At the r2SCAN+U level, Ni2PdO4 [P4/mmm] shows a total spin moment of 0.00 μB per formula unit.

At the r2SCAN meta-GGA level, CoFe₅MnGe [P2/m, #10] (remark: another spin order may be lower) shows a total spin moment of 17.55 μB per formula unit.

According to r2SCAN meta-GGA, CrNiP [Pnma] has a total spin moment of 3.01 μB per formula unit.

At the r2SCAN meta-GGA level, Fe₂BaGeSe₆ [I222, #23] shows a total spin moment of 0.00 μB per formula unit.

According to r2SCAN meta-GGA, CuCaSb [P6₃/mmc, #194] has a total spin moment of 0.00 μB per formula unit.

According to r2SCAN meta-GGA, Sn₂TlSbS₄ [Cm, #8] has a total spin moment of 0.00 μB per formula unit.

At the LAK level, Ca₄₆Sr₂₄Na₃P₄₇ [P31m, #157] shows a total spin moment of 0.00 μB per formula unit.

According to optB88-vdW, CaCuO2 [Pmmn] (remark: doubtful: it relaxed to a cell whose proportions differ from the given one's by over 8%) has a total spin moment of 0.00 μB per formula unit.

According to r2SCAN meta-GGA, ScAlB₂O₆ [R3̄, #148] has a total spin moment of 0.00 μB per formula unit.

At the r2SCAN+rVV10 level, Nb₄Tl₂O₁₁ [C2/m, #12] shows a total spin moment of 0.00 μB per formula unit.

At the DFT (PBE) level, Bi₂MnCd [P4/nmm, #129] (remark: not the ground state) shows a total spin moment of 3.54 μB per formula unit.

At the r2SCAN meta-GGA level, AlLi₃ [Pm3̄m, #221] shows a total spin moment of 0.34 μB per formula unit.

At the r2SCAN meta-GGA level, La₂Sr₂O₅ [Cmcm, #63] shows a total spin moment of 0.00 μB per formula unit.

At the r2SCAN meta-GGA level, Sr₂F₅ [Ibam, #72] (remark: the magnetic order is undecided) shows a total spin moment of 1.00 μB per formula unit.

According to r2SCAN meta-GGA, Zn2Sn3Ta2O13 [P21/c] has a total spin moment of 0.00 μB per formula unit.

At the PBE0 level, GaNaCs₂F₆ [Fm3̄m, #225] shows a total spin moment of 0.00 μB per formula unit.